| compound | space group | theory | unit cell volume [Å³] | number of atoms in the cell |
|---|---|---|---|---|
| TiNb<sub>2</sub>PtCu<sub>6</sub> | P4mm | PET-OMat-S (machine-learned potential) | 139.9 | 10 |